Computed values

| compound | space group | method | result |
|---|---|---|---|
| C1 N2 Nb2 V1 | P-6m2, No. 187 | DFT-LDA | unit-cell volume 60.07 Å³; number of atoms in the cell 6 |
| Ca2GaGe | Amm2 | PET-OMAD-S (machine-learned potential) | cell volume V 197.3 Å³; number of formula units Z 2 |
| Hg1 Pb1 Se3 Sn1 | P21/m, No. 11 | r2SCAN meta-GGA | unit-cell volume 363.8 Å³; number of atoms in the cell 12 |
| Sn1 Ti3 | Pm-3m, No. 221 | r²SCAN-L | volume of the conventional unit cell 71.74 Å³; number of formula units Z 1 |
| β-SO3 | - | r2SCAN meta-GGA | unit cell volume 222.7 Å³; number of atoms in the cell 16 |
| B6 Fe15 Rh8 | Fm-3m, No. 225 | r2SCAN meta-GGA | cell volume V 1332 Å³; number of formula units Z 4 |
| cubic CsPbCl3 | - | optB88-vdW | cell volume V 184.0 Å³; number of atoms in the cell 5; volume per atom 36.80 Å³ |
| Ba1 Nd2 S4 | Pnma, No. 62 | r²SCAN+rVV10 | unit cell volume 749.8 Å³; number of atoms in the cell 28 |
| cubic ZrPt3 | - | HSE06 hybrid DFT | conventional cell volume (Z = 1) 64.45 Å³; volume per atom 16.11 Å³ |
| Co2 Ge1 V1 | Fm-3m, No. 225 | SevenNet-0 (machine-learned potential) | volume of the unit cell 193.0 Å³; number of atoms in the cell 16 |
| Na2 Se4 Si1 Zn1 | I-42m, No. 121 | N12 | conventional cell volume 355.2 Å³; number of formula units Z 2 |
| Sc3Ni2Si2I | P63/mmc | r2SCAN meta-GGA | unit cell volume 298.6 Å³; number of formula units Z 2 |
| B4 Be1 Re1 | P-6m2, No. 187 | r2SCAN meta-GGA | unit-cell volume 48.00 Å³; number of atoms in the cell 6 |
| Na2SO3 | P-3 | DFT-LDA | cell volume V (12 atoms) 147.1 Å³ |
| Cl1 I1 Pb1 | P4/nmm, No. 129 | r²SCAN+rVV10 | cell volume V 182.1 Å³; number of atoms in the cell 6 |
| Al1 Fe2 Y1 | P63/mmc, No. 194 | r2SCAN meta-GGA | unit cell volume 397.2 Å³; number of atoms in the cell 24; volume per atom 16.55 Å³ |
| Au8 Ca2 Sn1 | C2/m, No. 12 | r2SCAN meta-GGA | volume of the unit cell 451.7 Å³; number of formula units Z 2 |
| hcp Al | - | DFT (PBEsol) | unit-cell volume 32.74 Å³; number of atoms in the cell 2 |
| As1 Sr2 | I4/mmm, No. 139 | r2SCAN meta-GGA | cell volume V (12 atoms) 394.4 Å³ |
| Cu13 Nb10 O36 Ta2 | C2/m, No. 12 | r2SCAN meta-GGA | volume of the unit cell 1673 Å³; number of formula units Z 2; volume per atom 13.71 Å³ |
| C3 Cl2 Nb4 | P-3m1, No. 164 | vdW-DF3-opt2 | cell volume V (Z = 1) 124.5 Å³ |
| Hf3 Ni1 Si4 | Pm, No. 6 | PET-OMat-S (machine-learned potential) | unit cell volume 130.0 Å³; number of atoms in the cell 8; volume per atom 16.25 Å³ |
| Ag1 In1 S4 Zn2 | Pmn21, No. 31 | HSE06 hybrid DFT | volume of the unit cell 355.8 Å³; number of atoms in the cell 16 |
| Ba3 P3 Si1 | Cmce, No. 64 | r²SCAN+rVV10 | unit-cell volume 1638 Å³; number of atoms in the cell 56 |